Calculated properties

GdLuO3 (P3m1) was studied in r2SCAN (remark: another spin order may be lower), where its magnetic moment equals 7.0 μB/formula unit. Within r2SCAN, tetragonal Sc-Rh compound Sc$_2$Rh (P4/mmm) (remark: the magnetic order is undecided) is found to have a net moment of 1.00 μB/formula unit. Within r2SCAN, cubic Ti-Fe-Rh-Al compound TiFeRhAl (F-43m) is found to have a net magnetic moment of 0.00 μB/formula unit. rhombohedral Li-Ni-Sn compound LiNiSn$_2$ (R3m) was studied in r2SCAN, where its net moment per formula unit equals 0.00 μB. Within r2SCAN+U, Cr2SiO4 (I-42m) is found to have a total spin moment per formula unit of 0.00 μB. monoclinic CaCoFe$_2$O$_6$ (calcium cobalt iron oxide) (C2) was studied in r2SCAN (remark: the magnetic order is undecided), where its total spin moment per formula unit equals 0.00 μB. Within r2SCAN+rVV10, triclinic CoSb$_2$F$_{12}$ (P-1) (remark: other calculations of this phase find no net moment) is found to have a magnetic moment of 3.0 μB/formula unit. Within LDA, tetragonal OsO$_2$Cl$_2$ (I4/mmm) is found to have a magnetic moment per formula unit of 0.00 μB. Within v2-sregTM, BiVF6 (Fm-3m) (remark: another spin order may be lower) is found to have a total spin moment per formula unit of 2.0 μB. cubic Na$_2$FeO$_4$ (sodium iron oxide) (Fd-3m) was studied in r2SCAN+U, where its net moment per formula unit equals 0.00 μB. Within r2SCAN0, tetragonal GaSnTaO$_6$ (gallium tin tantalum oxide) (P4$_2$nm) is found to have a net magnetic moment of 0.00 μB per formula unit. Within r2SCAN, tetragonal Ta-Mn-Pd compound TaMnPd$_{14}$ (P4/mmm) is found to have a total spin moment of 5.16 μB/formula unit. Within r2SCAN+rVV10, tetragonal TaSiSe (P4/nmm) is found to have a total spin moment per formula unit of 0.00 μB. orthorhombic HfTi$_2$MoO$_8$ (hafnium titanium molybdenum oxide) (Imm2) was studied in HSE06 (remark: another spin order may be lower), where its magnetic moment equals 2.00 μB/formula unit. Within HSE06, tetragonal Fe-Co-Pd-Ni compound Fe$_6$Co$_3$PdNi$_2$ (P4/mmm) (remark: another spin order may be lower) is found to have a total spin moment per formula unit of 26.06 μB. Within HSE06, trigonal AlSi$_2$C$_2$N (P3m1) is found to have a total spin moment of 0.00 μB/formula unit. tetragonal Cs-Au-Bi compound CsAu$_2$Bi (I4$_1$/amd) was studied in r2SCAN+rVV10, where its net magnetic moment equals 0.00 μB per formula unit. Within r2SCAN, tetragonal Sr$_2$Co$_2$N$_3$ (strontium cobalt nitride) (P-4m2) is found to have a total spin moment of 0.00 μB/formula unit. TaNbGeSi3 (P4mm) was studied in PBEsol, where its magnetic moment equals 0.00 μB per formula unit. Within PBE, tetragonal HfO$_2$ (hafnium oxide) (I4/mmm) is found to have a magnetic moment per formula unit of 0.00 μB. Within r2SCAN, orthorhombic Ca-Y-Cu compound CaYCu$_3$ (Cmcm) is found to have a net moment of 0.00 μB/formula unit. Within PBEsol, Mn2RhGe (P4/mmm) (remark: other calculations of this phase find no net moment) is found to have a magnetic moment of 5.24 μB/formula unit. tetragonal LiMnTe$_2$ (lithium manganese telluride) (I-42d) was studied in r2SCAN, where its magnetic moment equals 4.0 μB/formula unit. Within r2SCAN+rVV10, tetragonal CsB$_3$H (I4/mmm) is found to have a total magnetic moment per formula unit of 0.00 μB. tetragonal Zr$_3$BiTe (zirconium bismuth telluride) (P4/nmm) was studied in r2SCAN+rVV10, where its total spin moment equals 0.00 μB per formula unit. GdCu2P2 (I4/mmm) was studied in HSE06 (remark: another spin order may be lower), where its magnetic moment per formula unit equals 7.01 μB. Within r2SCAN+rVV10, trigonal PdReCl$_6$ (palladium rhenium chloride) (P-31c) is found to have a total magnetic moment per formula unit of 0.00 μB. tetragonal ScTi$_4$C$_4$O (P4$_2$/m) was studied in r2SCAN, where its total magnetic moment equals 0.00 μB per formula unit. Within PBEsol+SOC, hexagonal Cr-Al compound CrAl$_3$ (P6$_3$/mmc) (remark: another spin order may be lower) is found to have a net moment of 2.26 μB per formula unit. orthorhombic BaW$_2$O$_6$ (barium tungsten oxide) (Pnnm) was studied in HSE06, where its magnetic moment equals 0.00 μB/formula unit. orthorhombic AgNb$_2$Se$_4$ (silver niobium selenide) (Pnnm) was studied in r2SCAN, where its total spin moment per formula unit equals 0.00 μB. Within r2SCAN+rVV10, tetragonal Ta(CN$_2$)N (P4$_2$/m) is found to have a total magnetic moment of 0.00 μB per formula unit.